Crystal	Space group	Method	Result
black arsenic	-	r2SCAN+rVV10	absorptive part of the interband relative permittivity at 3 eV 21; absorptive part of the interband relative permittivity at 5 eV 14
CuMnTi2	P4/mmm	r2SCAN	absorptive part of the interband relative permittivity at 0.5 eV 33; absorptive part of the interband relative permittivity at 0.75 eV 21; absorptive part of the interband relative permittivity at 1 eV 21; absorptive part of the interband relative permittivity at 1.25 eV 20; absorptive part of the interband relative permittivity at 1.5 eV 21; absorptive part of the interband relative permittivity at 2 eV 22
Sr2MgPd4P3	P-4m2	r2SCAN	absorptive part of the interband relative permittivity at 0.5 eV 54; absorptive part of the interband relative permittivity at 0.75 eV 26; absorptive part of the interband relative permittivity at 1 eV 23; absorptive part of the interband relative permittivity at 1.25 eV 16; absorptive part of the interband relative permittivity at 1.5 eV 15; absorptive part of the interband relative permittivity at 2 eV 10
hafnium diarsenide	I4/mcm	r2SCAN	absorptive part of the interband relative permittivity at 3 eV 17; absorptive part of the interband relative permittivity at 5 eV 16
YTiNi	P4/nmm	r2SCAN	absorptive part of the interband relative permittivity at 3 eV 17; absorptive part of the interband relative permittivity at 5 eV 8.4
CoMgY2La	P4/mmm	r2SCAN	absorptive part of the interband relative permittivity at 3 eV 10; absorptive part of the interband relative permittivity at 5 eV 4.5
Rh6HfY5	Immm	r2SCAN	absorptive part of the interband relative permittivity at 3 eV 8.6; absorptive part of the interband relative permittivity at 5 eV 9.0
Cu2Pd8Te	C2/m	r2SCAN	absorptive part of the interband relative permittivity at 3 eV 10; absorptive part of the interband relative permittivity at 5 eV 5.8
Ag4MgSc	Cmmm	r2SCAN	absorptive part of the interband relative permittivity at 0.5 eV 51; absorptive part of the interband relative permittivity at 0.75 eV 26; absorptive part of the interband relative permittivity at 1 eV 16; absorptive part of the interband relative permittivity at 1.25 eV 15; absorptive part of the interband relative permittivity at 1.5 eV 15; absorptive part of the interband relative permittivity at 2 eV 14
PdBa2O2F2	I4/mmm	r2SCAN	absorptive part of the interband relative permittivity at 0.5 eV 0.02; absorptive part of the interband relative permittivity at 0.75 eV 0.01; absorptive part of the interband relative permittivity at 1 eV 0.01; absorptive part of the interband relative permittivity at 1.25 eV 2.6; absorptive part of the interband relative permittivity at 1.5 eV 1.0; absorptive part of the interband relative permittivity at 2 eV 0.35
SrPdZnSn2	P4/nmm	r2SCAN	absorptive part of the interband relative permittivity at 3 eV 12; absorptive part of the interband relative permittivity at 5 eV 6.2
LaMg4Ge2	P42/mnm	r2SCAN	absorptive part of the interband relative permittivity at 0.5 eV 40; absorptive part of the interband relative permittivity at 0.75 eV 38; absorptive part of the interband relative permittivity at 1 eV 36; absorptive part of the interband relative permittivity at 1.25 eV 27; absorptive part of the interband relative permittivity at 1.5 eV 22; absorptive part of the interband relative permittivity at 2 eV 22
BiIn2TeO8	Cmmm	r2SCAN	absorptive part of the interband relative permittivity at 3 eV 2.3; absorptive part of the interband relative permittivity at 5 eV 2.1
Al4IrSrSi2	P4/mmm	r2SCAN	absorptive part of the interband relative permittivity at 3 eV 15; absorptive part of the interband relative permittivity at 5 eV 9.1
Cu4Mg3Y2	C2/m	r2SCAN	absorptive part of the interband relative permittivity at 3 eV 8.8; absorptive part of the interband relative permittivity at 5 eV 5.1
AlCu5Pd4	P-1	r2SCAN	absorptive part of the interband relative permittivity at 0.5 eV 44; absorptive part of the interband relative permittivity at 0.75 eV 17; absorptive part of the interband relative permittivity at 1 eV 19; absorptive part of the interband relative permittivity at 1.25 eV 25; absorptive part of the interband relative permittivity at 1.5 eV 24; absorptive part of the interband relative permittivity at 2 eV 17